Computed values

r2SCAN+rVV10 shifted to the HSE06 gap gives Rb3Tl3CaCl8 (space group R-3m) a zero-frequency electronic refractive index of 1.72, a high-frequency dielectric constant of 2.95, an index of refraction n for 589 nm light of 1.75, a static electronic birefringence of 0.020, a birefringence at a wavelength of 589 nm of 0.023 and a νd of 29.